crystal	symmetry	method	result
rhombohedral NaBiS2 (sodium bismuth sulfide)	R-3m	DFT (r2SCAN)	conventional cell volume (hexagonal axes, 12 atoms) 365.8 Å³
monoclinic Ba2SiS4 (barium thiosilicate)	P2_1/m	DFT (PBE)	conventional cell volume (Z = 2) 389.8 Å³
orthorhombic Cs4Mg2SnSi (cesium magnesium tin silicide)	Amm2	PET-OMat-S (machine-learned potential)	conventional cell volume (16 atoms) 733.6 Å³
tetragonal KBaI3 (potassium barium iodide)	P4/mbm	DFT (PBE)	conventional cell volume 561.5 Å³; number of atoms in the cell 10
orthorhombic LaCuGa3 intermetallic	Fmm2	DFT (r2SCAN)	conventional cell volume (Z = 4) 381.2 Å³; volume per atom 19.06 Å³
cubic K2MgZnF6 (potassium magnesium zinc fluoride)	Fm-3m	r2SCAN+rVV10	conventional cell volume 509.2 Å³; number of atoms in the cell 40; volume per atom 12.73 Å³
monoclinic Ba2N2H	C2/c	DFT (PBEsol)	conventional cell volume 396.9 Å³; number of formula units Z 4
orthorhombic Y2Cu2Ga intermetallic	Cmmm	r2SCAN+rVV10	conventional cell volume (Z = 2) 196.0 Å³; volume per atom 19.60 Å³
Ti2PbSnO6	R-3	rSCAN	conventional cell volume (hexagonal axes) 464.3 Å³; number of atoms in the cell 30
SnSi6C7	R3m	PET-MAD-S 1.6 (machine-learned potential)	conventional cell volume (hexagonal axes) 468.7 Å³; number of formula units Z 3
triclinic TiGeO2	P-1	r2SCAN+U	conventional cell volume 686.9 Å³; number of formula units Z 12; volume per atom 14.31 Å³
monoclinic Sn5Te7 (tin telluride)	C2/m	r2SCAN+rVV10	conventional cell volume 779.0 Å³; number of formula units Z 2